Calculated properties

LDA predicts that cubic Se4SnSr3 (Pm-3m, cubic) (remark: doubtful: the cell and its end members may not have kept one structure) has an energy of mixing from SnSe and SrSe in the Fm-3m structure of 16.69 meV/atom.